First-principles data

- Cr$_2$S$_2$ICl [Pmm2]: r2SCAN+rVV10 net moment 1.0 μB/atom
- CaHfTeO$_6$ [P-31c]: r2SCAN meta-GGA shear modulus 53.3 GPa, Young's modulus 137 GPa, Poisson ratio 0.28, density 6.01 g/cm³, hydrostatic bulk modulus 92.1 GPa, universal anisotropy index 0.84
- ZnW$_2$O$_6$ [Cc]: r2SCAN+U magnetisation 0.11 T
- Sc$_2$TeS [P6$_3$/mmc]: r2SCAN meta-GGA interband ε2 (3 eV) 5.2, interband ε2 (5 eV) 5.9